Formula	Space group	System	Theory	Thermopower at 900 K for a doping level of 1e+18 cm⁻³ [μV K⁻¹]	Thermopower at 900 K for a doping level of 1e+19 cm⁻³ [μV K⁻¹]	Thermopower at 900 K for a doping level of 1e+20 cm⁻³ [μV K⁻¹]	Thermopower at 900 K for a doping level of 1e+21 cm⁻³ [μV K⁻¹]
Cs2CeCl6 (cesium hexachlorocerate(IV))	P-3m1	valence-band holes	r2SCAN with spin–orbit coupling	855	657	459	262